Task: estimate the r²SCAN+rVV10 shifted to the HSE06 gap result for KYMnS3 [Cmcm].
Answer: index of refraction along a at a wavelength of 589 nm 2.35, real part of the refractive index for E ∥ b at 589 nm 2.14 and refractive index n$_c$ at 589 nm 2.38

Task: estimate the r²SCAN shifted to the HSE06 gap result for GeO$_3$Zn [C2/c, no. 15].
Answer: n (λ = 589 nm, E at 33° to a) 1.87, real part of the refractive index for E ∥ b at 589 nm 1.88 and refractive index (589 nm, 46° from c) 1.90

Task: estimate the r²SCAN+rVV10 shifted to the HSE06 gap result for AgBr$_3$CsNa [P2$_1$/m, no. 11].
Answer: refractive index (589 nm, 8° from c) 1.80, real part of the refractive index for E ∥ b at 589 nm 1.81 and n(589 nm) nearly ⊥ bc 1.81

Q: What does r²SCAN+rVV10 shifted to the HSE06 gap give for Ba$_2$MgTe$_3$ [Pnma, no. 62]?
A: The index of refraction along a at a wavelength of 589 nm is 2.62, the real part of the refractive index for E ∥ b at 589 nm is 2.60 and the refractive index n$_c$ at 589 nm is 2.62.

Q: What does r²SCAN+rVV10 shifted to the HSE06 gap give for Bi$_2$Te$_3$ [Pnma, no. 62]?
A: The index of refraction along a at a wavelength of 589 nm is 5.57, the real part of the refractive index for E ∥ b at 589 nm is 5.80 and the refractive index n$_c$ at 589 nm is 6.08.
In experiments on Bi2Te3 (phase not stated), the refractive index is 9.2 (single crystal, in the basal plane, over 8-14 um wavelength) and the refractive index is 9.2 (mean over infrared transmission region).

Q: What does r²SCAN shifted to the HSE06 gap give for Ca$_5$Ge$_3$O$_{11}$ [P$\bar{1}$, no. 2]?
A: The n (λ = 589 nm, E at 41° to a) is 1.75, the n(589 nm) at 46° from the b axis is 1.77 and the n (λ = 589 nm, E at 49° to a) is 1.78.

Task: estimate the r²SCAN shifted to the HSE06 gap result for CsPO3 [P21/c].
Answer: real part of the refractive index for E ∥ b at 589 nm 1.57, n (λ = 589 nm, E at 55° to a) 1.58 and refractive index (589 nm, 32° from c) 1.60

Task: estimate the r²SCAN shifted to the HSE06 gap result for K2Sr2PuO6 [C2/m].
Answer: n(589 nm) nearly ⊥ ab 1.78, n (λ = 589 nm, E at 7° to a) 1.85 and real part of the refractive index for E ∥ b at 589 nm 1.91

Task: estimate the r²SCAN+U+rVV10 shifted to the HSE06 gap result for CsNaV2Cl8 [R-3].
Answer: real part of the refractive index at 589 nm with the electric field perpendicular to c 1.76 and refractive index n$_c$ at 589 nm 1.75

Task: estimate the r²SCAN shifted to the HSE06 gap result for AsLi$_2$ScSe$_4$ [P2/m, no. 10].
Answer: n(589 nm) nearly ⊥ ab 3.40, real part of the refractive index for E ∥ b at 589 nm 4.15 and n (λ = 589 nm, E at 3° to a) 4.31

Task: estimate the r²SCAN+U shifted to the HSE06 gap result for Li2CoGeO4 [Pc].
Answer: n(589 nm) nearly ⊥ ab 1.77, n (λ = 589 nm, E at 6° to a) 1.79 and real part of the refractive index for E ∥ b at 589 nm 1.79

Task: estimate the r²SCAN+U shifted to the HSE06 gap result for Cl$_6$CoNaSc [P$\bar{3}$1c, no. 163].
Answer: real part of the refractive index at 589 nm with the electric field perpendicular to c 1.83 and refractive index n$_c$ at 589 nm 1.79

Task: estimate the r²SCAN+rVV10 shifted to the HSE06 gap result for AtBr$_3$Eu$_2$ [P6$_3$mc, no. 186].
Answer: real part of the refractive index at 589 nm with the electric field perpendicular to c 1.96 and refractive index n$_c$ at 589 nm 1.86

Task: estimate the r²SCAN shifted to the HSE06 gap result for AgZnIrF6 [P-31c].
Answer: real part of the refractive index at 589 nm with the electric field perpendicular to c 1.67 and refractive index n$_c$ at 589 nm 1.64

Q: What does r²SCAN shifted to the HSE06 gap give for KAlF4 [P4/mbm]?
A: The real part of the refractive index at 589 nm with the electric field perpendicular to c is 1.39 and the refractive index n$_c$ at 589 nm is 1.38.

Q: What does r²SCAN+rVV10 shifted to the HSE06 gap give for CdCl$_6$Cs$_2$Cu [I4/mmm, no. 139]?
A: The real part of the refractive index at 589 nm with the electric field perpendicular to c is 2.09 and the refractive index n$_c$ at 589 nm is 1.88.

Q: What does r²SCAN+U shifted to the HSE06 gap give for O$_{12}$P$_3$V$_2$ [P$\bar{1}$, no. 2]?
A: The n(589 nm) at 37° from the b axis is 2.37, the refractive index (589 nm, 29° from c) is 2.49 and the n (λ = 589 nm, E at 59° to a) is 2.81.

Q: What does r²SCAN+rVV10 shifted to the HSE06 gap give for C$_{13}$H$_{16}$N$_4$O$_2$ [P2$_1$2$_1$2, no. 18]?
A: The index of refraction along a at a wavelength of 589 nm is 1.77, the real part of the refractive index for E ∥ b at 589 nm is 1.78 and the refractive index n$_c$ at 589 nm is 1.70.

Task: estimate the r²SCAN+rVV10 shifted to the HSE06 gap result for C$_{32}$H$_{26}$CoF$_6$N$_2$O$_6$ [P$\bar{1}$, no. 2].
Answer: refractive index (589 nm, 51° from c) 1.60, n(589 nm) at 46° from the b axis 1.69 and n (λ = 589 nm, E at 37° to a) 1.99

Task: estimate the r²SCAN shifted to the HSE06 gap result for B$_2$CdCu$_2$O$_6$ [P2$_1$/c, no. 14].
Answer: n (λ = 589 nm, E at 30° to a) 1.72, refractive index (589 nm, 34° from c) 1.94 and real part of the refractive index for E ∥ b at 589 nm 1.98

Q: What does r²SCAN shifted to the HSE06 gap give for Li4FeH6 [R-3c]?
A: The real part of the refractive index at 589 nm with the electric field perpendicular to c is 1.93 and the refractive index n$_c$ at 589 nm is 1.95.

Q: What does r²SCAN+rVV10 shifted to the HSE06 gap give for PSSe$_2$Tl [Immm, no. 71]?
A: The index of refraction along a at a wavelength of 589 nm is 3.16, the real part of the refractive index for E ∥ b at 589 nm is 2.70 and the refractive index n$_c$ at 589 nm is 2.99.

Task: estimate the r²SCAN shifted to the HSE06 gap result for BaAg2O4 [I41/a].
Answer: real part of the refractive index at 589 nm with the electric field perpendicular to c 2.57 and refractive index n$_c$ at 589 nm 3.11

Task: estimate the r²SCAN+rVV10 shifted to the HSE06 gap result for BaGeP2 [C2/c].
Answer: refractive index n$_c$ at 589 nm 3.42, real part of the refractive index for E ∥ b at 589 nm 3.47 and refractive index n at 589 nm for polarisation normal to (100) 3.47